First-principles data

r2SCAN run on LaGd2Mg3Ir3 (space group Amm2) finished: energy above the hull (EAH) = 7 meV/atom, cohesive energy per atom = 4.93 eV per atom, DOS(EF) = 0.46 per eV per atom, Sommerfeld parameter γ from the bare DOS at EF = 9.81 mJ/(mol K²), D_calc = 9.56 g/cc, energy of formation including the spin-orbit interaction = -0.632 eV per atom
r2SCAN run on W2NiRh (space group Pmm2) finished: energy above the hull (EAH) = 107 meV/atom, cohesive energy per atom = 6.53 eV per atom, DOS(EF) = 0.64 per eV per atom, Sommerfeld parameter γ from the bare DOS at EF = 6.04 mJ/(mol K²), D_calc = 15.8 g/cc, energy of formation including the spin-orbit interaction = -0.004 eV per atom
r²SCAN+rVV10 run on monoclinic S8Ti5 (space group Cm) finished: energy above the hull (EAH) = 41 meV/atom, cohesive energy per atom = 5.38 eV per atom, DOS(EF) = 0.47 per eV per atom, Sommerfeld parameter γ from the bare DOS at EF = 14.3 mJ/(mol K²), D_calc = 3.50 g/cc
r²SCAN+rVV10 run on monoclinic ScTe2 (space group C2/m) finished: energy above the hull (EAH) = 80 meV/atom, cohesive energy per atom = 4.20 eV per atom, DOS(EF) = 0.15 per eV per atom, Sommerfeld parameter γ from the bare DOS at EF = 1.02 mJ/(mol K²), D_calc = 6.28 g/cc, energy of formation including the spin-orbit interaction = -1.117 eV per atom
r2SCAN run on tetragonal CoTiZn (space group P4mm) finished: energy above the hull (EAH) = 64 meV/atom, cohesive energy per atom = 3.88 eV per atom, DOS(EF) = 0.36 per eV per atom, Sommerfeld parameter γ from the bare DOS at EF = 2.52 mJ/(mol K²), D_calc = 7.06 g/cc
r2SCAN run on tetragonal InMg2Sc3 (space group P4/mmm) finished: energy above the hull (EAH) = 32 meV/atom, cohesive energy per atom = 3.21 eV per atom, DOS(EF) = 0.82 per eV per atom, Sommerfeld parameter γ from the bare DOS at EF = 11.64 mJ/(mol K²), D_calc = 3.61 g/cc
r2SCAN run on tetragonal MnPd3Pt12 (space group P4/mmm) finished: energy above the hull (EAH) = 0.0 meV/atom, cohesive energy per atom = 5.39 eV per atom, DOS(EF) = 1.36 per eV per atom, Sommerfeld parameter γ from the bare DOS at EF = 51.2 mJ/(mol K²), D_calc = 18.64 g/cc, energy of formation including the spin-orbit interaction = -0.152 eV per atom
r2SCAN run on tetragonal HfMg3Rh4 (space group P4/mmm) finished: energy above the hull (EAH) = 0.0 meV/atom, cohesive energy per atom = 4.90 eV per atom, DOS(EF) = 0.36 per eV per atom, Sommerfeld parameter γ from the bare DOS at EF = 6.72 mJ/(mol K²), D_calc = 9.00 g/cc, energy of formation including the spin-orbit interaction = -0.737 eV per atom
r2SCAN run on cubic CrSTe (space group F-43m) finished: energy above the hull (EAH) = 125 meV/atom, cohesive energy per atom = 3.49 eV per atom, DOS(EF) = 0.53 per eV per atom, Sommerfeld parameter γ from the bare DOS at EF = 3.75 mJ/(mol K²), D_calc = 5.18 g/cc, energy of formation including the spin-orbit interaction = -0.587 eV per atom
r2SCAN run on tetragonal GaMnMo2N (space group P4/mmm) finished: energy above the hull (EAH) = 128 meV/atom, cohesive energy per atom = 4.68 eV per atom, DOS(EF) = 0.52 per eV per atom, Sommerfeld parameter γ from the bare DOS at EF = 6.15 mJ/(mol K²), D_calc = 8.41 g/cc
r2SCAN run on tetragonal CuRuZn (space group P4/nmm) finished: energy above the hull (EAH) = 25 meV/atom, cohesive energy per atom = 3.96 eV per atom, DOS(EF) = 0.50 per eV per atom, Sommerfeld parameter γ from the bare DOS at EF = 3.57 mJ/(mol K²), D_calc = 9.91 g/cc
r2SCAN run on tetragonal Pt2ScSrZr (space group I-4m2) finished: energy above the hull (EAH) = 47 meV/atom, cohesive energy per atom = 5.55 eV per atom, DOS(EF) = 0.91 per eV per atom, Sommerfeld parameter γ from the bare DOS at EF = 10.75 mJ/(mol K²), D_calc = 8.66 g/cc, energy of formation including the spin-orbit interaction = -0.971 eV per atom